Computed values

At the r²SCAN level, AcB2O6Sc (space group R-3) shows a second-order elastic constant C11 of 272 GPa, a second-order elastic constant C12 of 113 GPa, a second-order elastic constant C13 of 97.5 GPa, a second-order elastic constant C33 of 138 GPa, a second-order elastic constant C44 of 41.7 GPa and a second-order elastic constant C14 of 21.5 GPa.